Simulation summary

- hexagonal Cu₂K₃SiAs₃ (space group P6̄2m, no. 189): r2SCAN+rVV10 total magnetic moment 0.00 μB per formula unit
- monoclinic WBaN₃ (space group P2₁/c, no. 14): r2SCAN meta-GGA magnetic moment 0.00 μB/formula unit
- tetragonal CuLi (space group P4/nmm, no. 129): r2SCAN+rVV10 net magnetic moment 0.00 μB per formula unit
- Li2Pt3S4 (space group P21/c): r2SCAN+rVV10 total magnetic moment 0.00 μB per formula unit
- FeRh3 (space group P63/mmc): r2SCAN meta-GGA magnetic moment 0.00 μB per formula unit
- monoclinic W₁₂Sc₁₁BiO₄₈ (space group P2/m, no. 10): r2SCAN+U magnetic moment 0.00 μB per formula unit
- orthorhombic TiNb₂HfO₈ (space group Cmm2, no. 35): r2SCAN meta-GGA (remark: another spin order may be lower) total spin moment 2.00 μB per formula unit
- orthorhombic Ni₃PdPtMn₅ (space group Amm2, no. 38): HSE12s (remark: another spin order may be lower) net magnetic moment 24.36 μB per formula unit
- tetragonal InBa₂O₃F (space group P4/nmm, no. 129): HSE06 hybrid DFT magnetic moment per formula unit 0.00 μB
- KMn2InCl8 (space group C2/m): r2SCAN+U+rVV10 magnetic moment per formula unit 0.00 μB
- PuOs2Si2 (space group I4/mmm): optB86b-vdW magnetic moment per formula unit 4.93 μB
- rhombohedral PtSrBa (space group R3m, no. 160): r2SCAN+rVV10 magnetic moment 0.00 μB/formula unit
- orthorhombic AlFeCu₂O₄ (space group Pmn2₁, no. 31): r2SCAN+U (remark: the magnetic order is undecided) total spin moment per formula unit 5.00 μB
- triclinic C₃₂H₂₄N₂O₁₄Rh₂ (space group P1̄, no. 2): r2SCAN+rVV10 total magnetic moment per formula unit 3.00 μB
- hexagonal FeMgGe (space group P6̄2m, no. 189): PW91 (remark: another spin order may be lower) total magnetic moment 1.84 μB/formula unit
- cubic Fe₄LaSb₁₂ (space group Im3̄, no. 204): r2SCANh magnetic moment 0.20 μB/formula unit